Calculated properties

r2SCAN with spin-orbit coupling predicts that hafnium nickel silicide (Hf2NiSi) [Amm2] has an average band spin splitting at the Fermi energy calculated with r2SCAN of 53 meV.